According to r²SCAN, cubic Tb₃Ni₆Ga₂ (space group Im3̄m, #229) has a Tb 5d projected DOS at the Fermi level (states/eV per Tb atom) of 0.80, a Ni 3d projected DOS at the Fermi level (states/eV per Ni atom) of 0.46, a Ga 4s projected DOS at the Fermi level (states/eV per Ga atom) of 0.051 and a Ga 4p projected DOS at the Fermi level (states/eV per Ga atom) of 0.69.

According to r²SCAN, MgCdS2 (space group R3m) (at 300 K) has a force from third-order IFCs as % of that from second-order IFCs at classical thermal displacements of 22, a four-phonon percentage of the total scattering rate of heat-carrying phonons of 16 and a percent of lattice heat conduction due to interband phonon tunneling of 1.

According to r²SCAN shifted to the HSE06 gap, orthorhombic YBiSiO₅ (space group Pbca, #61) has a photon energy at which the direct absorption coefficient reaches 1 μm⁻¹ of 5.29 eV, a computed absorption onset relative to the band gap of 0.03 eV, a photon energy at which the direct absorption coefficient reaches 10 μm⁻¹ of 5.46 eV, a direct optical absorption coefficient α at λ = 589 nm of 0.00 per μm and a theoretical maximum power conversion efficiency of a 0.5 μm thick solar cell from direct absorption of 0.0 %.

At the HSE06 level, trigonal RaPdTeO₆ (space group P312, #149) shows a computed band-gap energy of 3.28 eV.

At the r²SCAN level, Tl2Pt2O7 (space group Fd-3m) shows a Froehlich coupling parameter of the electron polaron of 0.814, an electron polaron binding energy E_p of 25 meV, a polaronic electron mass of 0.54 m_0, a Fröhlich polaron coupling constant for holes of 1.49, a polaronic binding energy of a hole of 46 meV and a hole effective mass including the polaron correction of 2.3 m_0.

At the r²SCAN with HSE06 band edges level, the silicon self-interstitial in MgSiO₃ perovskite (growth conditions giving the lowest defect formation energy) (remark: further charges may be stable) shows a charge-state +4 formation energy (E_F at the VB maximum) of -7.92 eV, a charge-state +3 formation energy (E_F at the VB maximum) of -4.55 eV, a charge-state +2 formation energy (E_F at the VB maximum) of -1.41 eV, a charge-state +1 formation energy (E_F at the VB maximum) of 5.05 eV and a charge-state 0 formation energy (E_F at the VB maximum) of 10.92 eV.

According to PBEsol, tetragonal CsBe₄P₃ (space group P4/mmm, #123) (+2% uniaxial deformation along [100], cell otherwise fixed) has a lowest zone-centre optic mode frequency (negative when imaginary) of 69.70 1/cm.

According to r²SCAN+rVV10, amorphous Sb16Te69Se15 (remark: a learned potential made the glass) has a specific heat capacity in the harmonic approximation at 500 K of 0.207 kJ/(kg K) and a specific heat capacity in the harmonic approximation at 600 K of 0.208 kJ/(kg K).

According to HSE06, tetragonal Sc₃SnO(1 0 0) (space group P4/mbm, #127) (6.2 Å thick layer) has a computed band-gap energy of 0.00 eV.

At the PBEsol level, tetragonal Mg₄PtCu₃ (space group P4/mmm, #123) shows an elastic stiffness constant C33 of 112.3 GPa, an elastic stiffness constant C44 of 74.19 GPa, a Poisson's ratio (Voigt–Reuss–Hill average) of 0.299, a longitudinal wave velocity of the polycrystalline aggregate of 4.654 km/s, a transverse sound velocity v_t of the polycrystalline aggregate of 2.492 km/s and a θ_D^el of 334.9 K.

At the r²SCAN level, SrCo3Ga2 (space group P6/mmm) shows a ρλ product along the least favorable axis of 18.1 ×10⁻¹⁶ Ω m² and a transport spin polarization of 71 %.

According to r²SCAN, CaNi4Cu8 (space group I4/mmm) has a g(E_F) of 0.51 per eV per atom.

At the r²SCAN level, amorphous Y87Ta13 oxide (remark: a learned potential made the glass) shows a static relative permittivity ε_r of 18.674.

According to r²SCAN, monoclinic Pd₂ZnSi₂ (space group C2/m, #12) has a Pd 4d projected DOS at the Fermi level (states/eV per Pd atom) of 0.18, a Zn 3d projected DOS at the Fermi level (states/eV per Zn atom) of 0.005 and a Si 3p projected DOS at the Fermi level (states/eV per Si atom) of 0.28.

At the r²SCAN+rVV10 level, orthorhombic C₃H₃IO₂ (space group Cmce, #64) shows an electron DOS effective mass of 2.0 m_0, a 300 K effective density of conduction-band states N_C of 7.2e+19 cm^-3, an energy distance from the lowest conduction band to the next of 0.00 eV, a hole effective mass of 4.2 m_0, a hole density-of-states effective mass of 11 m_0 and an effective DOS N_v (T = 300 K) of 8.8e+20 cm^-3.

At the r²SCAN level, orthorhombic Tm₃Ru₂Ge₃ (space group Cmcm, #63) shows a Tm 5d orbital occupancy per atom of 2.0, a thulium 5d band centre (filled states only, Fermi level at zero) of -2.42 eV, a Ru 4d orbital occupancy per atom of 7.5, a ruthenium 4d band centre (filled states only, Fermi level at zero) of -2.24 eV, a Ge 4s orbital occupancy per atom of 1.3 and a germanium 4s band centre (filled states only, Fermi level at zero) of -9.05 eV.

At the Meep, on r²SCAN with the gap of HSE06 level, orthorhombic InCl (space group Cmcm, #63) shows a WGP extinction ratio at 193 nm of 17.6 dB and a wire-grid polarizer transmittance at 193 nm of 27 %.

According to r²SCAN, tetragonal YIrAl₅ (space group P4/mmm, #123) has a B_0 of 107 GPa.

At the r²SCAN level, orthorhombic Y₆CoRh₅ (space group Cmmm, #65) shows a magnetisation μ_0M of 0.027 T and a spin polarization P at the Fermi energy of 14 %.

At the r²SCAN level, orthorhombic Sc₅Pt₂Au₂ (space group Cmce, #64) shows a g(E_F) of 0.79 per eV per atom.

At the mBEEF level, PuGe3 (space group Pm-3m) (remark: not the ground state) shows a DOS within ~0.4 eV of E_F of 1.189 states/eV per atom and a largest atomic spin magnetic moment of 5.161 μ_B.

According to r²SCAN, cubic Au₂PdIn (space group F4̄3m, #216) has an unscreened free-electron (Drude) plasma energy of 8.43 eV, a localised surface plasmon Q factor (−ε_1/ε_2) for 633 nm light of 2.7, a percentage of solar radiation absorbed by an opaque slab of 23 %, a visible light transmittance of a 10 nm film of 55 % and an average interband dielectric loss factor ε″ over the 800–2500 nm band of 4.5.

According to r²SCAN+rVV10 with HSE06 band edges, the cubic rubidium hexachlorotellurate (110)/tetragonal copper indium diselenide (110) heterojunction has a valence band offset E_v(Rb₂TeCl₆) − E_v(CuInSe₂) of -2.04 eV and a conduction band offset E_c(Rb₂TeCl₆) − E_c(CuInSe₂) of 0.292 eV.

According to r²SCAN+rVV10, RbGeTaS5 (space group P-1) has an E_hull of 0.0 meV per atom, a cohesive energy of the solid of 4.58 eV/atom, a ρ of 4.19 g/cm³ and a ΔE_f with SOC of -1.004 eV/atom. When RbGeTaS5 (triclinic) is measured, the density is 4.149 g/cm³ (calculated from X-ray cell).

At the r²SCAN with spin–orbit coupling level, Fe4RuIr3 (space group I4/mmm) shows a magnetocrystalline anisotropy energy per unit volume of 1.62 MJ/m³ and a MAE of 0.27 meV per magnetic atom.

According to r²SCAN, Cu3Mo2O9 (space group P-1) has a magnetic moment of 0.00 μB/atom.

According to PBEsol, orthorhombic ordered NaIn₀.₅Ga₀.₅H₂ (space group Amm2, #38) (uniaxial [001] strain of +0.8%) (remark: without LO-TO splitting) has a highest Γ-point phonon frequency of 1614 1/cm.

According to r²SCAN, tetragonal Ca₂Rh₄Ga₃Ge (space group P4̄m2, #115) has a g(E_F) of 0.38 per eV per atom.

According to r²SCAN, Pt3Ga5Si (space group C2/c) has an electric field gradient V_zz at Si of 0.35 ×10²¹ V/m².

According to r²SCAN+rVV10, a neutral cobalt vacancy defect (next to 6 Co) in rhombohedral Ta₄Co₇Ag (space group R3̄m, #166) (36-atom supercell, referenced to the pure elements) (remark: doubtful: it includes the strain energy of another functional's geometry) has an E_form of 2.07 eV.

At the r²SCAN level, tetragonal Ba₂NpO₄ (space group I4/mmm, #139) shows a m_h* (ab plane) of 1.9 m_0.

At the r²SCAN level, hexagonal Ti₄CuGaC₂ (space group P6̄m2, #187) shows a m(Cu) of 0.06 μ_B.